Computed values

Formula	Symmetry	Case	Functional	Remark	Result	experiment
Sr2PtZn	P2_1/m	(100) surface plane, 5.8 Å thin film	DFT-HSE06	doubtful: it includes the strain energy of another functional's geometry	γ_surf 0.50 J/m²	-
vaterite CaCO3	C2/c	-	DFT-r2SCAN	-	bulk modulus of elasticity 66.9 GPa	CaCO3 (calcite, R-3c): bulk modulus 76.8 GPa (isotropic polycrystal average)
Mg on top of InAlAs2(001)	-	-	DFT-r2SCAN	-	specific interface energy γ_i -0.20 J/m²	-
Ba2Sr2MnFeTaWO12	P-4	-	DFT-r2SCAN	not an altermagnet	current spin polarization along the optimal direction 0.00 %; maximal altermagnetic spin-splitting energy 0.00 eV; mean altermagnetic band splitting 0.000 eV	-